First-principles data

Task: estimate the DFT-r2SCAN result for Sr2NiAl4Ge2 (space group I4/mmm, #139).
Answer: G 48.6 GPa, modulus of elasticity in tension 115 GPa, ν 0.18, mass density 4.37 g/cc, bulk modulus 58.2 GPa and universal elastic anisotropy index 0.26

Q: What does DFT-HSE06 give for Li3TiV2O6 (space group P-1)?
A: The max abs(m) in V atomic spheres is 1.75 μ_B.

Task: estimate the PET-OMAD-S+D3(BJ) (machine-learned potential) result for ZrMo2O8 (zirconium(IV) molybdate) (space group P-3m1, #164) (remark: without LO-TO splitting).
Answer: top zone-centre optical mode 997 cm^-1

Q: What does DFT-r2SCAN give for PdAsS (space group Pca21)?
A: The ρλ along the worst axis is 23.0 ×10⁻¹⁶ Ω m².

In experiments on CdS0.8Te0.2 (alloy, wurtzite, P63mc), the optical gap is 2.0 eV (film, direct allowed transition, optical transmission).
Task: estimate the CAM-B3LYP result for ordered CdS0.8Te0.2 (space group P3m1, #156) (lattice fixed to that of Hg5S4Te).
Answer: calculated band-gap energy 3.2 eV

Q: What does DFT-r2SCAN give for Li4GeS4 (lithium orthothiogermanate) (space group Pnma, #62)?
A: The incompressibility is 35 GPa.

Q: What does DFT-PBEsol give for AlBN2 (space group P3m1, #156) (shear strain of +2.25% between the [11-20] and [1-100] directions)?
A: The mean nearest-neighbour distance is 1.634 Å, the minimum first-shell coordination distance d_min of B is 1.517 Å and the longest B bond length in the first coordination shell is 1.517 Å.

Q: What does r2SCAN+U give for double perovskite Sm2NiMnO6?
A: The square root of the per-axis mean-square displacement (MSD) of Sm at 0 K is 0.031 Å, the square root of the per-axis mean-square displacement (MSD) of Ni at 0 K is 0.037 Å, the square root of the per-axis mean-square displacement (MSD) of Mn at 0 K is 0.033 Å and the square root of the per-axis mean-square displacement (MSD) of O at 0 K is 0.054 Å.